Calculations on BaSrPt [Pnma] with r2SCAN yield a D_calc of 6.09 g/cm³, an E_hull (compound itself excluded from the hull) of 29 meV/atom, an atomization energy per atom of 3.86 eV/atom and a N(EF) of 0.29 per eV per atom.